Simulation summary

[r²SCAN+SOC] trigonal Zr2S3 (P-31c), Zr-site Ti (site 2 of 3), substitution level 1/16 (remark: doubtful: it includes the strain energy of another functional's geometry): energy of substitution = 0.42 eV
[PET-OMat-S (machine-learned potential)] trigonal Mg6PtGa2 (P31m), Mg-site Pb (13-fold site), substitution level 1/36: energy of substitution = 0.56 eV
[DFT-r2SCAN] hexagonal Mg3Y3CuZnAl (P-6), Y-site Lu, substitution level 1/9: energy of substitution = 0.16 eV
[DFT-PBEsol] orthorhombic Sc3Rh (Pnma), Sc-site Lu (12-fold site), substitution level 1/24: energy of substitution = 0.10 eV
[optB88-vdW] Cu3AsSe4 (I-42m), Cl substituting for Se, 1 in 16 (remark: doubtful: it includes the strain energy of another functional's geometry): energy of substitution = -1.06 eV
[DFT-r2SCAN] orthorhombic Sr2CdAsSb (Cmc2_1), Sb-site Se, substitution level 1/6 (remark: doubtful): energy of substitution = -0.70 eV
[DFT-PBEsol] hawleyite (cadmium sulfide), S-site Ge, substitution level 1/16: energy of substitution = 3.87 eV
[PET-OMAD-S (machine-learned potential)] alpha-tantalum hemicarbide (P-3m1), Ta-site Zn, substitution level 1/18: energy of substitution = 2.78 eV
[PET-OMAD-S (machine-learned potential)] cubic LiNi2Si (Fm-3m), Si-site Sb, substitution level 1/8: energy of substitution = 1.20 eV
[DFT-HSE06] monoclinic Ca5Al4 (C2/m), Al-site Sn (next to 1 Al), substitution level 1/16: energy of substitution = -1.33 eV
[SevenNet-0 (machine-learned potential)] chalcopyrite CuInSe2 (I-42d), As substituting for Se, 1 in 16: energy of substitution = 0.77 eV
[r²SCAN+rVV10] rhombohedral Sc3GaO6 (R-3), Ga-site Zn (site 1 of 2), substitution level 1/4: energy of substitution = 3.36 eV
[r²SCAN+rVV10] cobalt dioxide, Co-site Ru in a sheet, substitution level 1/12: energy of substitution = -0.26 eV
[OFR2] monoclinic ScPdGa4 (P2_1/m), Ga-site Hg (10-fold site), substitution level 1/16 (remark: doubtful: it includes the strain energy of another functional's geometry): energy of substitution = 0.46 eV
[vdW-DF2] Mg2SeI2, Sb substituting for Se in a sheet, 1 in 7 (remark: doubtful: it includes the strain energy of another functional's geometry): energy of substitution = 2.94 eV
[optB88-vdW] trigonal MgHg2Zn3Te6 (P3m1), Hg-site Cd (site 2 of 2), substitution level 1/8 (remark: doubtful: it includes the strain energy of another functional's geometry): energy of substitution = -0.72 eV
[DFT-PBEsol] TiRuPtAl (P4mm), Sc substituting for Ti, 1 in 8: energy of substitution = -0.36 eV
[optB88-vdW] tetragonal Ir2Ni3Cu3Al8 (P4mm), Cu-site Ag (next to 8 Al, 1 Cu and 5 Ir), substitution level 1/6 (remark: doubtful: it includes the strain energy of another functional's geometry): energy of substitution = 0.83 eV
[DFT-PBEsol] hexagonal TiNb2N3 (P-6m2), N-site C (next to 6 Nb), substitution level 1/12: energy of substitution = 2.25 eV
[PET-MAD-S 1.6 (machine-learned potential)] stannite-type Cu2ZnSiTe4, Te-site Sb, substitution level 1/16: energy of substitution = 0.85 eV
[DFT-PBEsol] orthorhombic TaCoSi (Pnma), Ta-site Nb, substitution level 1/8: energy of substitution = -0.06 eV
[HSE06+D3(BJ)] skippenite (Bi2Se2Te), Se-site Ge, substitution level 1/14: energy of substitution = 2.09 eV
[DFT-HSE06] zincblende gallium nitride (F-43m), Ga-site vanadium, substitution level 1/16 (remark: doubtful: it includes the strain energy of another functional's geometry): energy of substitution = -0.63 eV
[BLYP] D019 WCo3 (P63/mmc), Ti substituting for W, 1 in 6 (remark: doubtful: it includes the strain energy of another functional's geometry): energy of substitution = -0.93 eV